cubic As4S3 (P2_13, No. 198) by CCSD(T) on pairs of molecules (with Hartree-Fock, MP2 and D4 for the rest) -> CCSD(T) lattice energy 101.9 kJ mol⁻¹
(310) monoclinic CrF4 surface (C2/c, No. 15), top layer F, then half a plane of F, F, half a plane of F, F, F, Cr2F, 2 F, half a plane of F, F, 2 Cr, 3 F, half a plane of F and F, from the bulk band edges by r²SCAN+U+rVV10 -> valence band maximum below the vacuum level 9.39 eV
Pr5Pd2Bi (I4/mcm) by r²SCAN+rVV10 -> mean interband contribution to Im ε between 800 and 2500 nm 42.7, average C_abs/V of a small sphere in water (λ = 700–1350 nm) 6.01 μm² per μm³, average C_abs/V of a small sphere in water (λ = 400–700 nm) 19.8 μm² per μm³
cubic Lu2BaO4 (Fd-3m, No. 227), holes by HSE06 + spin-orbit coupling -> Seebeck coefficient (1e+18 cm⁻³ doping, 600 K) 773 uV/K, Seebeck coefficient (1e+19 cm⁻³ doping, 600 K) 574 uV/K, Seebeck coefficient (1e+20 cm⁻³ doping, 600 K) 376 uV/K, Seebeck coefficient (1e+21 cm⁻³ doping, 600 K) 182 uV/K
tetragonal GaZnAu2Ba (I-4m2, No. 119) by DFT-PBEsol -> ab-plane ρ × λ 12.31 10⁻¹⁶ Ω m², ρ × λ parallel to the c axis 31.63 10⁻¹⁶ Ω m², Poisson's ratio from the Hill-averaged bulk and shear moduli 0.413, longitudinal wave speed cL in a polycrystal 2.969 km/s, isotropic aggregate VS 1.141 km/s, Debye temperature (elastic) 137.0 K
(100) tetragonal Al2Nb3 surface (P4/mbm, No. 127), d_slab = 7.0 Å by DFT-r2SCAN -> electronic density of states near the Fermi level (within about 0.2 eV) 0.850 states/eV per atom
orthorhombic Zn7P10 (Fdd2, No. 43), N replacing P, 16b site (0.04, 0.44, 0.86), under growth conditions most favorable to the defect by r²SCAN with HSE06 band edges -> formation energy (charge +2, Fermi level at VBM) 1.61 eV, formation energy (charge 0, Fermi level at VBM) 1.49 eV, formation energy (charge -1, Fermi level at VBM) 3.80 eV, formation energy (charge -2, Fermi level at VBM) 5.53 eV
tetragonal NOClF4 (I4cm, No. 108) by DFT-HSE06 -> computed band gap 3.94 eV
monoclinic Tl2Se3 (P2_1/c, No. 14) by r²SCAN with spin-orbit coupling -> E_inv (r2SCAN, negative for inverted bands) 0.79 eV
orthorhombic Y2Ge (Cmcm, No. 63) by DFT-r2SCAN -> zz component of the Ge electric-field-gradient tensor in its principal axis system -8.44 ×10²¹ V/m², (Vxx − Vyy)/Vzz at the Ge site 0.35, absolute value of the nuclear quadrupole coupling constant of germanium 40.0 MHz, Ge NQR frequency ν_NQR (highest line) 6.60 MHz
monoclinic SbInSe2Te (Cm, No. 8) by rev-vdW-DF2 (remark: doubtful: it includes the strain energy of another functional's geometry) -> E_form -0.31 eV/atom
cubic Pr3Sb5O12 (I-43m, No. 217) by DFT-r2SCAN -> frequency ω of the strongest infrared-active mode 425 cm-1, intensity of the strongest IR band 6299 km/mol, sum of IR intensities 18142 km/mol, highest polar LO phonon frequency 692 cm-1